## LaCu3 (P63/mmc)
r²SCAN results
unit cell volume (8 atoms): 150.5 Å³

## Hf2GaN (R3m)
PET-MAD-S 1.6 (machine-learned potential) results
unit cell volume (hexagonal axes): 186.0 Å³
number of atoms in the cell: 12

## Tl2MoSiF6 (Fm-3m)
r2SCAN+U results
unit cell volume: 730.0 Å³
number of formula units Z: 4
volume per atom: 18.25 Å³

## Ni3Ti3Sb4 (I-43d)
r²SCAN results
unit cell volume (Z = 4): 698.0 Å³
volume per atom: 17.45 Å³

## MgCdZnTe2Se (C2)
AM05 results
unit cell volume: 718.0 Å³
number of formula units Z: 4

## TaTi5 (P-62m)
r²SCAN results
unit cell volume (6 atoms): 104.9 Å³
volume per atom: 17.49 Å³

## NiPdRu6Si4 (Pm)
GGA-PBE results
unit cell volume: 158.0 Å³
number of formula units Z: 1

## iron monoselenide (FeSe) (P6_3/mmc)
MACE-MPA-0 (machine-learned potential) results
unit cell volume: 64.12 Å³
number of formula units Z: 2

## Heusler ScCu2In (Fm-3m)
PET-MAD-S 1.6 (machine-learned potential) results
unit cell volume: 256.5 Å³
number of atoms in the cell: 16

## Al7Cu4Ir (Pmmm)
GGA-PBE results
unit cell volume (12 atoms): 194.5 Å³

## Cd2Sc2O (Fd-3m)
r2SCAN+rVV10 results
unit cell volume (40 atoms): 790.8 Å³

## Zn5MgS3Te3 (P3m1)
r²SCAN results
unit cell volume (12 atoms): 295.1 Å³

## LiBrO3·H2O (P1)
vdW-DF3-opt2 results
unit cell volume (8 atoms): 92.00 Å³

## Si3Ge5 (P-43m)
SCAN results
unit cell volume: 173.1 Å³
number of atoms in the cell: 8

## Re2LaSi2 (Imma)
r²SCAN results
unit cell volume: 370.6 Å³
number of formula units Z: 4

## MnBa2O4 (I4/mmm)
r2SCAN+U results
unit cell volume: 204.7 Å³
number of atoms in the cell: 14

## Al5Cu3NiPt (Cm)
GGA-PBEsol results
unit cell volume: 275.8 Å³
number of formula units Z: 2

## KLiO (P4/nmm)
TPSS results
unit cell volume: 82.83 Å³
number of formula units Z: 2

## SbO5P (C2/c)
r²SCAN results
unit cell volume: 348.9 Å³
number of atoms in the cell: 28
volume per atom: 12.46 Å³

## IrPtP (P21/c)
r²SCAN results
unit cell volume (12 atoms): 184.0 Å³
volume per atom: 15.33 Å³

## delta-SnAu (P6_3/mmc)
PET-MAD-S 1.6 (machine-learned potential) results
unit cell volume (4 atoms): 91.90 Å³

## Tc2Y3Si3 (Cmcm)
r²SCAN results
unit cell volume (Z = 4): 629.1 Å³
volume per atom: 19.66 Å³

## AlFe2W (Fm-3m)
r²SCAN results
remark: not the ground state
unit cell volume: 195.8 Å³
number of formula units Z: 4

## galena (PbS) (Fm-3m)
GGA-PBEsol results
unit cell volume: 205.7 Å³
number of formula units Z: 4